{"formula": "Sn3GeO8", "sg": "Immm", "case": "Ge on Sn's site, site 4f at 0.25 0.5 0", "xc": "DD-RSH-CAM", "zero-phonon transition energy for electron capture by the q = +1 defect [eV]": 2.55, "Franck–Condon shift for electron capture at charge +1 [eV]": 1.53, "⟨ħω⟩ (e⁻ capture, initial q = +1) [meV]": 54, "HR factor S, lower limit (e⁻ capture, charge state +1)": 28.5, "classical NMP barrier (e⁻ capture, initial charge state +1) [eV]": 0.17, "Eem (radiative e⁻ capture, initial charge +1) [eV]": 1.02}
{"formula": "PtRu", "sg": "R-3m", "case": "neutral Ru vacancy (VRu), Pt-rich limit, 32-atom supercell", "xc": "GGA-PBEsol", "defect formation enthalpy ΔHf [eV]": 1.59}